1. barium tritelluride (BaTe3) (P-421m, #113): r²SCAN conventional cell volume (8 atoms) 289.7 Å³, volume per atom 36.21 Å³
2. Ca4N2Se (Cmcm, #63): HSE conventional cell volume (Z = 4) 555.6 Å³
3. ZnBe2N2 (P-3m1): PET-MAD-S 1.6 (machine-learned potential) conventional cell volume (5 atoms) 38.48 Å³
4. La2Mg5Cd3 (C222, #21): GGA-PBEsol conventional cell volume (20 atoms) 508.3 Å³, volume per atom 25.42 Å³